First-principles data

Sr₃InRhO₆ [#167]; r2SCAN; shear modulus: 64.4 GPa; Young's modulus: 164 GPa; Poisson ratio: 0.27; density: 6.26 g/cm³; hydrostatic bulk modulus: 120 GPa; universal anisotropy index: 0.24